First-principles data

Within r²SCAN, SrBiO(AsO4) in P-1 is found to have a Froehlich coupling parameter of the electron polaron of 2.88, a binding energy of the electron polaron of 149 meV, a polaronic electron mass of 1.4 m_0, a Fröhlich α (holes) of 4.19, a hole-polaron binding energy Eb of 223 meV and a polaron-renormalised hole mass of 4.9 m_0.
NbVO5 in Pnma was studied in r²SCAN, where its closest V–O contact distance equals 1.69 Å and its closest Nb–O contact distance equals 1.90 Å.